DFT results

r²SCAN predicts that PdPtBe [P4/mmm] (element: Pd) has a mean screening shift of the Pd 3d5/2 core level of 0.49 eV.